Computed values

When B2O6SrZr in R-3 is calculated with r²SCAN shifted to the HSE06 gap, the refractive index at 589 nm (across c) is 1.80 and the refractive index at 589 nm (along c) is 1.72.
We ran r²SCAN on Au3PtSc4 in Pmm2 and found that its states at the Fermi level is 0.75 per eV per atom.
When LiPt2Ta in P4/mmm is calculated with HSE, the density of states within about 0.2 eV of the Fermi level is 0.374 states/eV per atom.
We ran r²SCAN on ordered Cs0.5Rb0.5HgF4 in I-4 and found that its electrons per atom (filled shells, Cs 5p) is 6.0, its band centre from the valence band top (filled shells, Cs 5p) is -5.31 eV, its electrons per atom (filled shells, Rb 4p) is 6.0, its band centre from the valence band top (filled shells, Rb 4p) is -7.86 eV, its electrons per atom (filled shells, Hg 5d) is 9.5 and its band centre from the valence band top (filled shells, Hg 5d) is -5.39 eV.
We ran r²SCAN on Ga2PtZr2 in C2/m and found that its mean interband ε2 from 800 to 2500 nm is 36.
We ran r²SCAN on AlBaNaO6Te in P4/nmm and found that its density is 5.60 g/cm³ and its cohesive energy is 4.84 eV/atom.
We ran r²SCAN+rVV10 on trigonal Ag2F(01-11) on tetragonal Bi2O2Se(101) (remark: this method failed a lab check: work of separation) and found that its work of separation is 0.768 J/m².
We ran GGA-PBEsol on LiHf2Ge2 in P4/mbm and found that its net moment is 0.00 μB/atom.
When O8P2Sn3(001) in P2_1/c (Sn-terminated, with O beneath) is calculated with r²SCAN, the outer atoms move out from slab middle (Sn) is -0.36 Å.
When AgAu5Ca2Pd2 in P4/mbm is calculated with r²SCAN, the states at Fermi level with spin-orbit coupling is 0.26 per eV per atom.
We ran r²SCAN on ordered Hf0.8Zr0.2Ru in P4/mmm and found that its reflectance (450 nm) is 46 %, its reflectance (550 nm) is 50 %, its reflectance (633 nm) is 53 % and its reflectance (650 nm) is 53 %.
We ran r²SCAN+rVV10 on non-crystalline La0.51Al0.34Zr0.15O1.575 (remark: a learned potential made the glass) and found that its electronic dielectric constant is 3.87 and its static dielectric constant is 21.8.
We ran HSE on BaF6Ti in R-3m and found that its theoretical least direct gap is 6.84 eV and its theoretical band gap with spin-orbit coupling is 6.71 eV.
When C2/m As2Te3(201) on I-42d CuAlS2(110) is calculated with r²SCAN+rVV10 with HSE06 band edges, the valence offset (film less substrate) is 0.459 eV and the conduction offset (film less substrate) is -2.01 eV.
We ran r²SCANh on MnPo in P4/nmm and found that its theoretical band gap is 2.14 eV.
When ordered Ba0.5Ca0.5ZrO3 in Imm2 is calculated with r²SCAN (remark: signs depend on the cell's orientation), the second-harmonic coefficient (d33) is -3.12 pm/V, the second-harmonic coefficient (d31) is 1.28 pm/V and the second-harmonic coefficient (d32) is 0.92 pm/V.
When Y2GeSe in R-3m is calculated with isotropic Eliashberg theory in r²SCAN, the superconducting temperature by isotropic Eliashberg theory is 0.0 K.
We ran OFR2 on Heusler AlPd2Zr in Fm-3m and found that its energy of formation is -0.81 eV/atom.
When CdGe2O8Ra3 in P-3m1 is calculated with r²SCAN, the energy above hull is 7 meV/atom, the cohesive energy is 4.93 eV/atom, the density is 7.55 g/cm³ and the formation energy with spin-orbit coupling is -2.359 eV/atom.
We ran r²SCAN on AgInO5S in C2/c and found that its energy above hull is 58 meV/atom, its cohesive energy is 4.13 eV/atom and its density is 5.22 g/cm³.
When a nanosheet of CaClSTl in R3m (1L nanosheet) is calculated with TASK (remark: doubtful), the surface ionization energy is 7.40 eV.
We ran r²SCAN with HSE06 band edges on a vacant Si site in Ag4O4Si in P4_2/n (host decomposition products as atomic reservoirs) (remark: further charges may be stable) and found that its formation energy with Fermi level at valence band top (charge +1) is 3.40 eV, its formation energy with Fermi level at valence band top (charge 0) is 4.13 eV, its formation energy with Fermi level at valence band top (charge -1) is 4.96 eV, its formation energy with Fermi level at valence band top (charge -2) is 5.50 eV, its formation energy with Fermi level at valence band top (charge -3) is 7.20 eV and its formation energy with Fermi level at valence band top (charge -4) is 9.64 eV.
When Ag4Zn in Immm is calculated with r²SCAN, the volume is 16.6 Å³/atom.
We ran r²SCAN+U on RbMo(SO4)2 in P-3 (at 300 K) and found that its median speed (heat carriers along the best direction) is 1.8 km/s and its median lifetime (heat carriers along the best direction) is 2.2 ps.
When C12H18Cl3NO2Si2Ti in P-1 is calculated with r²SCAN+rVV10, the distance to the next valence band is 0.03 eV.
We ran r²SCAN on bixbyite-type O3Pm2 (T/K = 600) and found that its frequency below which heat is carried (50%) is 45 cm-1 and its frequency below which heat is carried (90%) is 108 cm-1.
When BiBrO2Pb in Cmcm is calculated with r²SCAN + SOC, the valence spin splitting is 0.00 meV, the valence spin splitting coefficient α is 0.00 eV Å, the conduction spin splitting is 0.00 meV and the conduction spin splitting coefficient α is 0.00 eV Å.
We ran r²SCAN on RbErO2 in R-3m and found that its elastic constant (C11) is 208 GPa, its elastic constant (C12) is 56.5 GPa, its elastic constant (C13) is 37.3 GPa, its elastic constant (C33) is 168 GPa, its elastic constant (C44) is 36.0 GPa and its elastic constant (C14) is 7.2 GPa.
When urea phase IV (CH4N2O) (2 GPa) is calculated with r²SCAN+D3(BJ), the hole mass (harmonic mean over directions) is 3.733 m_e.
When Hf on Ta's site in Cu3TaSe2S2 in Cmm2 is calculated with r²SCAN, against HSE06's band edges, the dopant acceptor level above the valence-band top is 0.08 eV and the defect's deepest level, from the nearer band edge is 0.08 eV.
When Ca3Pd4Sn2 in C2/m is calculated with r²SCAN, the mean Bader basin volume (Ca) is 14.7 Å³, the mean Bader basin volume (Pd) is 26.0 Å³ and the mean Bader basin volume (Sn) is 28.0 Å³.
When Ca2GaOY in P4/mmm is calculated with r²SCAN, the plasma frequency is 0.80 eV, the rms Fermi velocity is 2.48 ×10⁵ m/s, the resistivity times mean free path is 224 ×10⁻¹⁶ Ω m², the lowest plasma frequency is 0.46 eV, the highest plasma frequency is 0.93 eV and the resistivity times mean free path along best axis is 171 ×10⁻¹⁶ Ω m².